First-principles data

With r2SCAN, we obtain for CuPt3Y2 [P6_3/mmc, no. 194] a L* (CIELAB colour) of 80, a color coordinate a* of -1, a CIE 1976 b* coordinate of -4 and a C* of 4.